Calculated properties

- InK<sub>6</sub>Te<sub>4</sub>Cl (space group P6<sub>3</sub>mc): r2SCAN and r2SCAN+rVV10 (remark: signs depend on the cell's orientation) r<sub>33</sub>^ion -2.00 pm/V, r<sub>51</sub>^ion 0.65 pm/V, r<sub>13</sub>^ion -0.93 pm/V